First-principles data

C<sub>24</sub>H<sub>24</sub>Cl<sub>6</sub>Sb (No. 2); r2SCAN+rVV10; visible light transmittance of a 10 nm film 91 %; width of the photon-energy range with hyperbolic dispersion 0.52 eV; mean imaginary part of the interband dielectric function from 800 to 2500 nm 0.02
Rb2TlCd2F7 (I4/mmm); r2SCAN+SOC; valence-band spin splitting 0.00 meV; valence-band spin-splitting coefficient α 0.00 eV Å; CB spin splitting 0.00 meV; conduction-band spin-splitting coefficient α 0.00 eV Å